monoclinic Ag3TeSe2 (space group C2/m, monoclinic) was studied in r²SCAN+rVV10, where its imaginary part of the dielectric constant due to interband transitions at 0.5 eV equals 33, its imaginary part of the dielectric constant due to interband transitions at 0.75 eV equals 19, its imaginary part of the dielectric constant due to interband transitions at 1 eV equals 13, its imaginary part of the dielectric constant due to interband transitions at 1.25 eV equals 8.9, its imaginary part of the dielectric constant due to interband transitions at 1.5 eV equals 8.5 and its imaginary part of the dielectric constant due to interband transitions at 2 eV equals 8.2.

Ni2InSi (space group P63/mmc) was studied in r²SCAN, where its mean atomic volume equals 13.7 A^3/atom.

monoclinic Ga2Ag2SeS3 (space group C2, monoclinic) was studied in r²SCAN (remark: signs depend on the cell's orientation), where its piezoelectric modulus e14 equals -0.07 C/m2, its piezoelectric modulus e16 equals -0.22 C/m2, its piezoelectric modulus e21 equals -0.25 C/m2, its piezoelectric modulus e22 equals -0.03 C/m2, its piezoelectric modulus e23 equals 0.27 C/m2 and its piezoelectric modulus e25 equals 0.13 C/m2.

BaAgP (10-12) with a TlF3 (010) overlayer was studied in r²SCAN+rVV10, where its ideal work of separation equals 2.26 J m⁻² and its minimum distance across the interface d_min equals 2.35 Å.

tetragonal CuLaSrTlO5 (space group P4mm, tetragonal) was studied in HSE, where its magnitude of the largest Cu magnetic moment within atomic spheres equals 0.67 μB.

Within r²SCAN, triclinic Na6P4O10·4H2O (space group P-1, triclinic) is found to have a frequency of the most intense IR-active phonon of 3584 cm^-1, an intensity of the strongest IR band of 3836 km/mol, a total infrared absorption intensity of 20766 km/mol and an ωLO,max of 3615 cm^-1.

Within r²SCAN, rhombohedral UY6O12 (space group R-3, rhombohedral) is found to have a mean atoms-in-molecules (AIM) charge on Y of 2.24 e, a mean atoms-in-molecules (AIM) charge on U of 2.97 e and a mean atoms-in-molecules (AIM) charge on O of -1.37 e.

Within r²SCAN, ReNi8 (space group I4/mmm) is found to have a density ρ of 11.16 g/cm³, a nearest-neighbor distance averaged over all atoms of 2.466 Å, an a-axis lattice constant of 7.426 Å, a length of lattice vector c of 3.540 Å and a ⟨dNN⟩ (Re site, 12-fold coordination) of 2.478 Å.

Within r²SCAN with HSE06 band edges, a sodium-on-gold antisite in triclinic NaAuI4O12 (space group P1, triclinic) (remark: further charges may be stable) is found to have a zero-phonon line for electron capture in charge state -1 of 1.81 eV, a reorganization energy for electron capture by the q = -1 defect of 1.56 eV, a mean phonon energy of the q → q − 1 electron-capture transition with q = -1 of 56 meV and a classical barrier for nonradiative electron capture in the -1 charge state of 0.01 eV.

Cs2RbTbCl6 (space group P21/c) was studied in r²SCAN+rVV10, where its energy offset between the first and second valence bands equals 0.00 eV.

Within r²SCAN, Ag3Au3Ge10P12 (space group R3m) is found to have an E_f of -0.06 eV/atom.

Within r²SCAN+U, orthorhombic MgNiFeO9P2 (space group Pnma, orthorhombic) is found to have a mean atoms-in-molecules (AIM) charge on Mg of 1.80 e, a mean atoms-in-molecules (AIM) charge on Ni of 1.51 e, a mean atoms-in-molecules (AIM) charge on Fe of 2.02 e, a mean atoms-in-molecules (AIM) charge on P of 3.88 e and a mean atoms-in-molecules (AIM) charge on O of -1.46 e.

Within r²SCAN+rVV10 with HSE06 band edges, a cadmium dopant on a silver site in orthorhombic AgLaSrSe2S (space group Cmcm, orthorhombic) (in the growth that favours it most) (remark: further charges may be stable) is found to have a formation energy ΔEf with the Fermi level at the center of the bandgap of 0.87 eV.

cubic InSrBaAsO6 (space group F-43m, cubic) was studied in MS-B86bl (remark: doubtful: the gap is so narrow that the bands may be inverted), where its hole effective mass mh* harmonically averaged over directions equals 1.127 m_e.

Cs2Ce2PaS6 (space group C2/m) was studied in r²SCAN+rVV10, where its absolute difference between majority- and minority-spin VBM energies equals 2.34 eV and its spin splitting between the conduction band edges equals 0.26 eV.

tetragonal InPd2Gd2 (space group P4/mbm, tetragonal) was studied in r²SCAN, where its E_f equals -0.87 eV/atom.

Within r²SCAN, cubic InPt4Sm (space group F-43m, cubic) is found to have a λ at the reflectance dip of 690 nm and a reflectance at the dip minimum of 53 %.

Within r²SCAN, orthorhombic In5Ca (space group Immm, orthorhombic) (remark: metallic, and in good metals electrons carry most of the heat) is found to have a B/G ratio of 4.19, a longitudinal sound velocity of 2.96 km/s, a shear wave velocity of 1.26 km/s, a mean sound velocity vm of 1.42 km/s, a ΘD of 143 K and a κL,min of 0.35 W/(m K).

Within r²SCAN+rVV10, Tl(IO3)3 (space group R-3) is found to have an energy of exfoliation of 37.3 meV/Å², an exfoliation energy per atom of 120 meV per atom and a monolayer ionization energy of 7.19 eV.

Within r²SCAN, Cu5Sn (space group C2/m) is found to have a spectral reflectance R(λ) at 450 nm of 59 %, a spectral reflectance R(λ) at 550 nm of 59 %, a spectral reflectance R(λ) at 633 nm of 64 % and a spectral reflectance R(λ) at 650 nm of 67 %.

orthorhombic AlCo5 (space group Cmmm, orthorhombic) was studied in r²SCAN, where its average volume of cobalt atoms by Bader partitioning equals 12.4 Å3 and its average volume of aluminum atoms by Bader partitioning equals 5.6 Å3.

Ti3Ru4Si (space group R-3m) was studied in r²SCAN, where its Ti-3d N(EF) per eV per Ti atom equals 0.058, its Ru-4d N(EF) per eV per Ru atom equals 0.017 and its Si-3p N(EF) per eV per Si atom equals 0.075.

VFe2Pt2 (space group C2/m) was studied in SevenNet-l3i5 (machine-learned potential) (remark: doubtful: it relaxed to a cell whose proportions differ from the given one's by over 8%), where its mean atomic volume equals 13.2 A^3/atom.

Within r²SCAN with HSE06 band edges, a strontium dopant on a rubidium site in monoclinic RbHSO4 (space group Pc, monoclinic) (site 2a at 0.25 0.42 0.33) (remark: further charges may be stable) is found to have a (0/+) donor level above the valence band of 4.24 eV and a (0/+) donor level below the conduction band of 3.13 eV.